Calculations on Pt4 Ru2 Sc1 Zr5 [I4mm, no. 107] with SG4 yield a volume of the conventional unit cell of 422.8 Å³ and a number of formula units Z of 2.
Calculations on Sr4Sc2C [I41/amd] with SevenNet-l3i5 (machine-learned potential) yield a volume of the conventional unit cell (28 atoms) of 981.0 Å³.